Task: estimate the r²SCAN+U result for the Ni–Sr exchange defect in monoclinic double perovskite Sr<sub>2</sub>NiTeO<sub>6</sub> (charge: 0) (remark: ends as another defect, in which an exchanged atom lies far from the site that it was given).
Answer: formation energy of a close antisite pair 3.54 eV

Task: estimate the r²SCAN result for the Rh–Sr exchange defect in Sr<sub>2</sub>RhO<sub>4</sub> in I4<sub>1</sub>/acd, tetragonal (charge: 0).
Answer: formation energy of a close antisite pair 5.25 eV

Q: What does r²SCAN give for the O–Te exchange defect in γ-TeO<sub>2</sub> (charge: 0) (remark: ends as another defect, in which an exchanged atom lies far from the site that it was given)?
A: The formation energy of a close antisite pair is 6.26 eV.